Calculated properties

[r2SCAN+SOC] HfIr₇ (#225): volume of the unit cell (Z = 4) = 471.7 Å³
[DFT (PBEsol)] AlCa₂O₆Ta (#225): volume of the unit cell = 449.6 Å³, number of formula units Z = 4
[HSEsol] Cl₃CsSc (#194): volume of the unit cell = 282.9 Å³, number of atoms in the cell = 10
[DFT (PBEsol)] Hf2ZrC3 (Immm): volume of the unit cell (12 atoms) = 149.2 Å³
[HSE06 hybrid DFT] Cu₂P₂PbSr (#164): volume of the unit cell = 122.9 Å³, number of formula units Z = 1
[vdW-DF3-opt2] 2H-stannic sulfide: volume of the unit cell = 68.46 Å³, number of atoms in the cell = 3
[revTPSS] F₂HNa (#166): volume of the unit cell (hexagonal axes, 12 atoms) = 145.2 Å³, volume per atom = 12.10 Å³
[DFT (PBEsol)] lanthanum orthotantalate (#36): volume of the unit cell = 323.8 Å³, number of formula units Z = 4